{"formula": "orthorhombic Ta₆Rh₅Pt", "sg": "Immm", "xc": "DFT (r2SCAN)", "bare Drude plasma energy [eV]": 6.61, "minimum Drude plasma frequency over polarization directions [eV]": 6.43, "first (lowest) plasmon energy [eV]": 13.94, "opaque-surface solar absorptance α_sol [%]": 36, "fraction of daylight transmitted by a 10-nm-thick film [%]": 14, "hyperbolic bandwidth [eV]": 0.00}
{"formula": "CuAuGa4", "sg": "P4/mmm", "xc": "DFT (r2SCAN)", "DOS(E_F) [per eV per atom]": 0.29}
{"formula": "monoclinic GaMoO₃ (221̄)", "sg": "C2/c", "xc": "HSE06, as a correction to r²SCAN+U", "remark": "about 1.3 eV less on a face of like energy", "surface electron affinity (EA) from the HSE06 hybrid functional [eV]": 3.21, "HSE06 depth of the valence band maximum below the vacuum level [eV]": 5.62}
{"formula": "rhombohedral ordered Sn₀.₅Si₀.₅C₆", "sg": "R3m", "xc": "GFN1-xTB (tight binding)", "electronic density of states near the Fermi level (within about 0.4 eV) [states/eV per atom]": 0.211}